crystal; space group; theory; result
RbK₂InP₂; Ibam; r2SCAN+rVV10; unit cell volume (Z = 4) 776.9 Å³
BaZrSi2; Amm2; MACE-MPA-0 (machine-learned potential); "unit cell volume (Z = 2) 209.7 Å³; volume per atom 26.21 Å³"
Li₆NI₂Br; Fm3̄m; r2SCAN meta-GGA; "unit cell volume 790.8 Å³; number of atoms in the cell 40; volume per atom 19.77 Å³"
BaDyMn₂O₆; Cmmm; PBE+U; unit cell volume (Z = 4) 478.4 Å³
ordered LiLuPdSi₀.₅Ge₀.₅; R3m; DFT (PBEsol); unit cell volume (hexagonal axes, 24 atoms) 378.8 Å³
tetragonal spinel LiZnNbO4; P4322; DFT-LDA; "unit cell volume 295.1 Å³; number of atoms in the cell 28"
GeW₂O₆; C2/c; r2SCAN+U; unit cell volume (Z = 4) 444.2 Å³
C₁₆H₃₈N₄O₄; P1̄; r2SCAN+rVV10; "unit cell volume (62 atoms) 463.8 Å³; volume per atom 7.480 Å³"
K₂Zn(CN)₄; Fd3̄m; BLYP; unit cell volume (Z = 8) 2113 Å³
TiCuAl; P3m1; PET-OMat-S (machine-learned potential); "unit cell volume 44.71 Å³; number of formula units Z 1; volume per atom 14.90 Å³"
rhombohedral LaFeO₃; R3̄c; r2SCAN meta-GGA; unit cell volume (hexagonal axes, Z = 6) 366.4 Å³
ErAuIn; P6̄2m; r2SCAN meta-GGA; unit cell volume (Z = 3) 199.5 Å³
ordered MnP₀.₂₅Sb₀.₅As₀.₂₅; Pm; MACE-MPA-0 (machine-learned potential); "unit cell volume 129.8 Å³; number of atoms in the cell 8"
AgGaOSe; R3m; MACE-MPA-0 (machine-learned potential); "unit cell volume (hexagonal axes) 190.1 Å³; number of formula units Z 3"
Ti₃Nb₂VN₆; Amm2; PET-OMat-S (machine-learned potential); "unit cell volume (24 atoms) 237.5 Å³; volume per atom 9.898 Å³"
NbTc; P4/nmm; r2SCAN meta-GGA; unit cell volume (Z = 2) 64.36 Å³
YTi₂₇V₂₆C₅₄; P3̄m1; r2SCAN meta-GGA; unit cell volume (108 atoms) 1036 Å³
Pt₂MoTeSe₅; Cm; DFT (PBEsol); unit cell volume (18 atoms) 380.6 Å³
TiBi2AlO6; R3; DFT (PBEsol); "unit cell volume (hexagonal axes, 30 atoms) 348.0 Å³; volume per atom 11.60 Å³"
Ir₂CoNiGe₈; I4/mmm; DFT (PBEsol); unit cell volume (24 atoms) 383.4 Å³
Ti2Ta2CoAl7; Imm2; SevenNet-l3i5 (machine-learned potential); "unit cell volume 369.1 Å³; number of formula units Z 2"
Ag4TeO5; P-1; SevenNet-l3i5 (machine-learned potential); unit cell volume (Z = 2) 298.7 Å³
ZrPtSi; Pnma; vdW-DF-cx; "unit cell volume 195.5 Å³; number of formula units Z 4; volume per atom 16.29 Å³"
Sr₅(PO₄)₃Br; P6₃/m; r2SCAN meta-GGA; "unit cell volume 622.9 Å³; number of formula units Z 2"
YAlSc₄In₂N₈; C2/m; DFT (PBEsol); "unit cell volume 372.6 Å³; number of atoms in the cell 32"
Ag₂AlGeSe₄; I4̄; r2SCAN+rVV10; "unit cell volume 407.2 Å³; number of formula units Z 2"
Er₅Bi₃; Pnma; r2SCAN+rVV10; "unit cell volume 892.5 Å³; number of formula units Z 4"
Mg₃S₂; R32; SevenNet-l3i5 (machine-learned potential); "unit cell volume (hexagonal axes) 327.2 Å³; number of formula units Z 3"
RhCuAl₄; I422; DFT (PBEsol); unit cell volume (Z = 2) 178.3 Å³
Ta₃In; Pm3̄n; DFT (PBEsol); unit cell volume (8 atoms) 145.8 Å³
Ta₄NbC₅; P6̄m2; DFT (PBEsol); "unit cell volume 113.2 Å³; number of formula units Z 1; volume per atom 11.32 Å³"
C₁₂H₁₈Cd₂Cl₄N₆Te₂; P1̄; DFT-LDA; "unit cell volume 524.6 Å³; number of formula units Z 1"